Calculated properties

With r²SCAN, we obtain for CaV$_{2}$O$_{5}$ (Pmmn) a M$_{tot}$ of 0.00 μB per formula unit.

Calculations on La$_{2}$CrVO$_{6}$ (P2$_{1}$/c) with r²SCAN yield a total spin moment of 1.0 μB/formula unit.

With HSE, we obtain for Ba$_{2}$HfSnO$_{6}$ (Fm$\bar{3}$m) a net moment of 0.00 μB/formula unit.

Calculations on KMnNO$_{4}$ (R$\bar{3}$) with r2SCAN+U yield a magnetic moment of 0.00 μB per formula unit.

With r2SCAN+rVV10, we obtain for NaCl-type ScO a total spin moment of 0.00 μB/formula unit.

Calculations on K2FeGe2O6 (C2221) with PBE+U (remark: another spin order may be lower) yield a magnetic moment of 4.00 μB/formula unit.

With GGA-PBE, we obtain for LaZrSb (P4/nmm) a magnetic moment per formula unit of 0.32 μB.

With OFR2, we obtain for MnFePt4Ni4 (P2/m) (remark: not the ground state) a total spin moment per formula unit of 9.95 μB.

With r²SCAN, we obtain for Pb$_{3}$As$_{2}$ (R$\bar{3}$m) a magnetic moment per formula unit of 0.00 μB.

Calculations on Li6CuCrF12 (R-3) with r²SCAN (remark: another spin order may be lower) yield a net magnetic moment of 1.0 μB per formula unit.

With r²SCAN, we obtain for KCaP3O9 (P-6c2) a net magnetic moment of 0.00 μB/formula unit.

With PBE0, we obtain for SrTaF$_{7}$ (R3m) a magnetic moment of 0.00 μB/formula unit.

With r²SCAN, we obtain for MnAl$_{3}$N$_{4}$ (P$\bar{4}$3m) a magnetic moment of 4.0 μB/formula unit.

Calculations on monoclinic BaBiO$_{3}$ (C2/m) with r²SCAN yield a total magnetic moment per formula unit of 0.00 μB.

With r2SCAN+U, we obtain for RuV(BO3)2 (R-3) a net moment per formula unit of 1.0 μB.

Calculations on CeMoO$_{4}$ (C2/c) with r²SCAN yield a total spin moment of 2.00 μB/formula unit.

With r²SCAN, we obtain for SrAl$_{2}$Ge$_{2}$ (P6$_{3}$/mmc) a total spin moment of 0.00 μB/formula unit.

Calculations on LiYGe (P-62m) with r²SCAN yield a total spin moment per formula unit of 0.00 μB.

With GGA-PBEsol, we obtain for Cs$_{3}$RbGd$_{4}$Se$_{8}$ (R$\bar{3}$m) (remark: another spin order may be lower) a net moment per formula unit of 28.0 μB.

Calculations on NaInSe2 (R-3m) with r2SCAN+rVV10 yield a magnetic moment per formula unit of 0.00 μB.

With r2SCAN+U+rVV10, we obtain for Fe2OCl4 (C2/m) a total spin moment of 0.00 μB/formula unit.

Calculations on CsLaS$_{2}$ (R$\bar{3}$m) with r2SCAN+rVV10 yield a net magnetic moment of 0.00 μB/formula unit.

With r2SCAN+rVV10, we obtain for K$_{2}$CuCl$_{3}$F (Amm2) a total spin moment of 0.00 μB per formula unit.

Calculations on TiRuP (Pnma) with r²SCAN yield a total spin moment per formula unit of 0.00 μB.